{"compound": "NaNpTaO6", "space_group": "No. 163", "method": "r2SCAN+U", "occupation n_6d per Np atom": 1.6, "centroid of the occupied Np 6d PDOS (E_VBM = 0) [eV]": -3.54, "occupation n_5f per Np atom": 3.5, "centroid of the occupied Np 5f PDOS (E_VBM = 0) [eV]": -1.51, "occupation n_5d per Ta atom": 2.3, "centroid of the occupied Ta 5d PDOS (E_VBM = 0) [eV]": -3.57}
{"compound": "C10H8Br2Cl2CuN2", "space_group": "P21/c", "method": "r2SCAN+rVV10", "convex hull distance ΔE_hull [meV/atom]": 306, "cohesive energy per atom [eV/atom]": 4.69, "density ρ [g/cm³]": 2.25}
{"compound": "CuGaTe2(110) [I-42d]/GaSb(110) [F-43m] interface", "method": "r2SCAN+rVV10", "work of separation W_sep [J m-2]": 1.13, "minimum distance across the interface [Å]": 2.52, "interfacial dipole step Δ_dip [eV]": 0.07}
{"compound": "La8RhSb2", "space_group": "No. 12", "method": "r2SCAN meta-GGA", "formation energy [eV/atom]": -0.68}
{"compound": "LaB6(111) [Pm-3m] deposited on ZrS2(0001) [P-3m1]", "method": "r2SCAN+rVV10 with HSE06 band edges", "remark": "this method failed a lab check: a barrier's change between two metals on one substrate", "Schottky barrier Φn [eV]": 0.23, "Schottky barrier Φp [eV]": 1.44}
{"compound": "Hf6CN2", "space_group": "P-31m", "method": "DFT-LDA", "average DOS within approximately ±0.2 eV of the Fermi level [states/eV per atom]": 0.883}
{"compound": "Co5In6", "space_group": "No. 71", "method": "r2SCAN meta-GGA", "worst-axis ρ0λ [×10⁻¹⁶ Ω m²]": 27.8}
{"compound": "C6H6AgNO3S", "space_group": "No. 14", "method": "r2SCAN+rVV10", "mean atoms-in-molecules (AIM) basin volume for Ag [Å³]": 22.9, "mean atoms-in-molecules (AIM) basin volume for C [Å³]": 10.6, "mean atoms-in-molecules (AIM) basin volume for O [Å³]": 15.8, "mean atoms-in-molecules (AIM) basin volume for N [Å³]": 13.5, "mean atoms-in-molecules (AIM) basin volume for H [Å³]": 5.0, "mean atoms-in-molecules (AIM) basin volume for S [Å³]": 5.2}